Simulation summary

formula  symmetry  functional  energy given off on taking up solid Al [eV per Al atom]  mass that the first step takes up as Al [%]
Hf3C2S  P63/mmc  r²SCAN  0.05  33.6